Computed values

MgNb₂O₄ (Pbcn) / r²SCAN / net magnetic moment: 0.00 μB per formula unit
K₅AuO₂I₂ (Pbam) / r²SCAN / magnetic moment: 0.00 μB per formula unit
Ca₂Si (P4/nmm) / r²SCAN / total spin moment: 0.00 μB/formula unit
V₅B₂HSe (I4/mcm) / r²SCAN / total magnetic moment per formula unit: 0.00 μB
RbCrH₂S (Cmcm) / r²SCAN / magnetic moment per formula unit: 0.00 μB
K₂CuC₂O₆ (Fdd2) / HLE16 / magnetic moment: 1.00 μB per formula unit
Rb₂NiH₄ (I4/mmm) / r²SCAN / total spin moment: 0.00 μB per formula unit
Hf₂GeO₆ (I4₁/a) / r²SCAN / magnetic moment: 0.00 μB per formula unit
GaAl₃Sb₂As₂ (Pmn2₁) / r²SCAN+rVV10 / M_tot per f.u.: 0.00 μB
ScCr₂Te₄ (C2/m) / LDA / magnetic moment: 6.62 μB/formula unit
NbRuAs (F4̄3m) / HSEsol / magnetic moment: 0.00 μB per formula unit
ScNiAl (P-62m) / r²SCAN / total spin moment per formula unit: 0.00 μB
Pd₂AlI (I4/mmm) / rev-vdW-DF2 / net moment per formula unit: 0.00 μB
BaCa₂Zn (P4mm) / r²SCAN / magnetic moment: 0.01 μB per formula unit
FeIrB (Fdd2) / r²SCAN / net magnetic moment: 2.90 μB/formula unit
RbHf₄Ta₂N₉ (Cmmm) / r²SCAN / net moment per formula unit: 0.00 μB
CoFeB2 (Amm2) / PBEsol+SOC (remark: other calculations of this phase find no net moment) / net moment: 0.83 μB/formula unit
LaFeLu₂O₆ (Amm2) / SCAN (remark: another spin order may be lower) / total spin moment: 5.0 μB per formula unit
Hf2NiP (P21/m) / r²SCAN / net moment per formula unit: 0.00 μB
ReBe2 (P63/mmc) / r²SCAN / total spin moment per formula unit: 0.00 μB
Ti₆Ni₇ (I4/mmm) / r²SCAN / total spin moment: 0.00 μB per formula unit
Rh₂Ga (P6̄2m) / GGA-PBE / total magnetic moment: 0.00 μB/formula unit
Cd₂ZnSe₂S (Cmc2₁) / r²SCAN / M_tot per f.u.: 0.00 μB
GaAl₄P₅ (Cmc2₁) / HSE06 / magnetic moment: 0.00 μB per formula unit
LiMn3S4F2 (P-3m1) / MS-B86bl / magnetic moment: 11.97 μB/formula unit
Ba₅SbTe₂I₂ (C2/m) / r²SCAN+rVV10 / net magnetic moment: 0.00 μB per formula unit
CsAgTe (I4/mmm) / r²SCAN / total spin moment per formula unit: 0.00 μB
Mg₇O₆(OH)F (P3̄m1) / r²SCAN+rVV10 / magnetic moment: 0.00 μB/formula unit
Ag₂SeS₄ (C2) / GGA-PBE / net moment per formula unit: 0.00 μB
NaAlVO4 (I-4) / r²SCAN+D3(BJ) (remark: another spin order may be lower) / total magnetic moment: 1.00 μB per formula unit
EuFe₂Os₂B₄ (P4̄) / GGA-PBE / total spin moment: 4.90 μB/formula unit
Zr₉VO₂₀ (P1) / r²SCAN+U / total magnetic moment: 1.00 μB per formula unit